First-principles data

[r2SCAN] SrAu2Si (space group Cmcm): reflectance (450 nm) = 44 %, reflectance (550 nm) = 42 %, reflectance (633 nm) = 47 %, reflectance (650 nm) = 48 %
[r²SCAN+U+rVV10] Tl3WBr6 (space group P2_1/c): band centre from the valence band top (filled shells, Br 4p) = -2.31 eV